With r2SCAN+rVV10, we obtain for NaPuTe2 (R-3m) a saturation magnetic polarisation J_s of 0.45 T and a spin polarization at the Fermi level of 100 %.
Calculations on Ni15Al4Si (P4/mmm) with r²SCAN yield a saturation magnetic polarisation J_s of 0.21 T and a spin polarization at the Fermi level of -64 %.
Calculations on trigonal Rb2LiMnBr6 (P-3m1, #164) with r2SCAN+U+rVV10 yield a saturation magnetic polarisation J_s of 0.16 T and a spin polarization at the Fermi level of 100 %.
With r²SCAN, we obtain for monoclinic CsAg2P6O18 (C2/m, #12) a saturation magnetic polarisation J_s of 0.029 T and a spin polarization at the Fermi level of 100 %.
Calculations on tetragonal LaSc2Ag2 (P4/mbm, #127) with r²SCAN yield a saturation magnetic polarisation J_s of 0.10 T and a spin polarization at the Fermi level of 23 %.
With r2SCAN+rVV10, we obtain for monoclinic NaCrGeSe3 (P21/m, #11) a saturation magnetic polarisation J_s of 0.26 T.
With r²SCAN, we obtain for NiRhCu (P21/m) a saturation magnetic polarisation J_s of 0.43 T and a spin polarization at the Fermi level of -47 %.
With r2SCAN+rVV10, we obtain for trigonal FeThBr (P-3m1, #164) a saturation magnetic polarisation J_s of 0.15 T and a spin polarization at the Fermi level of 4 %.